First-principles data

Within PBEsol, Ba4CdO5 [I4/m, No. 87] is found to have a unit cell volume of 379.9 Å³, a number of formula units Z of 2 and a volume per atom of 19.00 Å³. Within r²SCAN, fcc gold is found to have a volume of the conventional unit cell (4 atoms) of 70.29 Å³. Within r²SCAN, IrNiAg5 [Cm, No. 8] is found to have a volume of the unit cell (Z = 2) of 220.5 Å³. Within PET-OMat-S (machine-learned potential), MgCuAgI4 [C2, No. 5] is found to have a conventional cell volume (14 atoms) of 509.5 Å³ and a volume per atom of 36.39 Å³. Within r2SCAN+U+rVV10, CeMnInCl6 [P-31c] is found to have a unit cell volume of 544.7 Å³, a number of atoms in the cell of 18 and a volume per atom of 30.26 Å³. Al10Si2O19 [Pm, No. 6] was studied in r²SCAN, where its unit cell volume equals 346.6 Å³ and its number of formula units Z equals 1. Ni3BAs [C2/m, No. 12] was studied in r²SCAN, where its conventional cell volume (20 atoms) equals 216.6 Å³ and its volume per atom equals 10.83 Å³. Within HSE06, K2Au2TiSe4 [C222] is found to have a volume of the unit cell of 495.6 Å³, a number of atoms in the cell of 18 and a volume per atom of 27.54 Å³.